Calculated properties

compound & symmetry & theory & result \\
\hline
Li$_{8}$Au & I4/mmm & PBEsol & unit cell volume 315.4 Å³; number of formula units Z 2; volume per atom 17.52 Å³ \\
La$_{2}$MgO$_{4}$ & I4/mmm & r2SCAN & unit cell volume 190.0 Å³; number of atoms in the cell 14; volume per atom 13.57 Å³ \\
La$_{2}$OsB$_{10}$ & Pbam & r2SCAN & conventional cell volume 285.2 Å³; number of atoms in the cell 26; volume per atom 10.97 Å³ \\
K2Pb7 & P-3m1 & r2SCAN & unit cell volume (Z = 1) 314.7 Å³; volume per atom 34.97 Å³ \\
Mn$_{2}$Ga$_{3}$ & P4/mmm & r2SCAN & volume of the unit cell 75.55 Å³; number of atoms in the cell 5 \\
Pd$_{7}$Zn & Fm$\bar{3}$m & r2SCAN & conventional cell volume (32 atoms) 470.7 Å³ \\
PtCuAg2 & P4mm & r²SCAN+SOC & cell volume (4 atoms) 60.94 Å³ \\
Sr$_{2}$ZrRuO$_{6}$ & I4/m & PBEsol & conventional cell volume 256.5 Å³; number of atoms in the cell 20 \\
Ba$_{2}$CoMnAl$_{2}$F$_{14}$ & C2/c & r²SCAN+U & volume of the unit cell 1014 Å³; number of formula units Z 4 \\
ScZrV$_{2}$As$_{2}$ & I4mm & PET-OMAD-S (machine-learned potential) & volume of the conventional unit cell 193.1 Å³; number of formula units Z 2; volume per atom 16.09 Å³ \\
TaNiB$_{2}$ & Pnma & MACE-MPA-0 (machine-learned potential) & cell volume (Z = 4) 152.0 Å³ \\
Al$_{2}$PCl$_{2}$Br & P2/m & PET-OMat-S+D3(BJ) (machine-learned potential) & volume of the conventional unit cell (Z = 2) 314.2 Å³ \\